{"compound": "digallium tetrabromide", "space_group": "Pnna", "method": "r2SCAN+rVV10", "volume [Å³/atom]": 30.6}